{"compound": "antimony(V) oxide", "space_group": "Pbam", "method": "r²SCAN shifted to the HSE06 gap", "n∞": 2.01, "high-frequency dielectric constant": 4.06, "n at 589 nm": 2.19, "long-wavelength Δn": 0.058, "birefringence at 589 nm": 0.170, "E_onset (direct absorption, α = 1/μm) [eV]": 1.96, "experimental value": "Sb2O5 (phase not stated): refractive index 2 (mean index)"}
{"compound": "YZnGa", "space_group": "P63/mmc", "method": "DFT (r2SCAN)", "bulk modulus K [GPa]": 80}
{"compound": "Cu2Zn", "space_group": "P-3m1", "method": "rev-vdW-DF2", "E_form [eV per atom]": -0.03}
{"compound": "LiMnTeO6", "space_group": "P312", "method": "DFT (r2SCAN)", "Re εr at 633 nm wavelength": 4.0, "dielectric loss factor ε″ at 633 nm wavelength": 0.51}
{"compound": "CoRu2Ga3", "space_group": "P4/mmm", "method": "DFT (r2SCAN)", "Fermi-level density of states [per eV per atom]": 0.62}
{"compound": "cesium iodate", "space_group": "R3m", "system": "interstitial lithium", "method": "the study of a defect in DD-RSH-CAM (with r²SCAN's lattice and size correction)", "EC − ED (DD-RSH-CAM) [eV]": 1.77, "defect acceptor ionization energy EA − EV from DD-RSH-CAM [eV]": 4.53, "distance of the deepest charge transition level from the closer band edge, calculated with DD-RSH-CAM [eV]": 1.77}
{"compound": "Y3Ir2Ga", "space_group": "P4/mmm", "method": "DFT (r2SCAN)", "plasma energy [eV]": 4.83, "rms Fermi velocity ⟨v_F²⟩^(1/2) [×10⁵ m/s]": 6.74, "ρλ [×10⁻¹⁶ Ω m²]": 14.8, "minimum plasma frequency [eV]": 4.10, "largest principal value of ωp [eV]": 5.16, "ρ0λ along the best axis [×10⁻¹⁶ Ω m²]": 13.1}
{"compound": "dimagnesium carbide", "space_group": "Fm-3m", "system": "substitutional phosphorus on the carbon site", "method": "hybrid DFT (HSE06)", "ε(+1/0) − Ev [eV]": 1.38, "Ec − ε(+1/0) [eV]": 0.02}